Simulation summary

Ba3SrBiO6 (R-3) by r2SCAN => 298 K rms displacement ⟨u_c²⟩^(1/2) of barium atoms 0.096 Å, u_rms,⊥c(Ba, 298 K) 0.094 Å, 298 K rms displacement ⟨u_c²⟩^(1/2) of strontium atoms 0.077 Å, u_rms,⊥c(Sr, 298 K) 0.097 Å, 298 K rms displacement ⟨u_c²⟩^(1/2) of bismuth atoms 0.073 Å, u_rms,⊥c(Bi, 298 K) 0.079 Å